Computed values

Task: estimate the r2SCAN result for MoCrO4 (C2/m).
Answer: mass per unit volume 5.68 g/cc, E_compound − E_competing phases -16 meV per atom and cohesive energy (E_coh) 5.68 eV/atom

Task: estimate the PBEsol result for Au2Sr (P6/mmm).
Answer: formation energy per atom -0.7 eV/atom

Q: What does r2SCAN give for KTaO2Cl2 (P4/mmm)?
A: The computed direct band gap is 3.35 eV.

Task: estimate the PBEsol+DMFT at 600 K with U = 12 eV, paramagnetic result for NiSr2SbO6 (I4/m) (u: 12.0, double counting: following, kelvin: 600).
Answer: DMFT gap in the paramagnetic phase 0.0 eV, maximum persistent local magnetic moment along one axis in the paramagnetic state (DMFT) 1.0 μ_B and maximum DMFT instantaneous local moment √⟨m_z²⟩ 1.42 μ_B

Task: estimate the LDA result for EuS2 (I4/mcm).
Answer: TDDFT absorption depth at 30.4 nm 37.0 nm, TDDFT absorption depth at 58.4 nm 15.1 nm, 30.4 nm reflectivity calculated with time-dependent DFT 0.75 %, 58.4 nm reflectivity calculated with time-dependent DFT 4.5 % and ratio of the absorption depth at 30.4 nm to that at 58.4 nm 2.4

Q: What does PBEsol give for cubic V3Si (remark: without LO-TO splitting)?
A: The highest optical phonon frequency at Γ is 353 cm-1.

Task: estimate the r2SCAN result for Li4H3 (R-3m).
Answer: optical transmission window width above the lowest-energy plasmon 2.28 eV, hyperbolic window width ΔE 1.17 eV, C* 7, CIE L* 35, a* 3 and color coordinate b* -6

Q: What does PBE give for ZnKSb2 (P4/nmm)?
A: The mass per unit volume is 4.56 g/cc, the E_compound − E_competing phases is 59 meV per atom, the cohesive energy (E_coh) is 2.09 eV/atom and the density of states at the Fermi level is 0.34 per eV per atom.

Q: What does r2SCAN+rVV10 give for ordered SnBi2Te0.5Se0.5 (R3m)?
A: The exfoliation energy normalised by in-plane area is 38.5 meV/Å^2 and the exfoliation energy without dispersion correction is 20.8 meV/Å^2.

Q: What does MEAM (force field) give for omega-phase Ti (-1.5% (0001) biaxial strain, out-of-plane dimension fixed)?
A: The E(ε) − E(0) is 6.968 meV per atom and the average in-plane stress (σ_xx + σ_yy)/2 (tensile > 0) is -4.344 GPa.

Task: estimate the r2SCAN+rVV10 result for Li3InTe2I2 (P4/mmm).
Answer: formation energy per atom -0.9 eV/atom

Task: estimate the PBEsol result for ordered Mo0.5W0.5C (P-6m2).
Answer: average volume per atom 10 Å³ per atom